First-principles data

* Cs2KThAt6 in P4/mmm, No. 123: r2SCAN+rVV10 unit-cell volume (Z = 2) 1103 Å³
* CsCuCdSeS in C2/m, No. 12: r2SCAN volume of the unit cell (20 atoms) 575.7 Å³
* RbYCl4 in P2/c, No. 13: r2SCAN0 cell volume V 412.7 Å³, number of atoms in the cell 12
* Zr3TaSi4Te4 in I4mm, No. 107: r2SCAN+D3(BJ) unit cell volume 527.3 Å³, number of formula units Z 2, volume per atom 21.97 Å³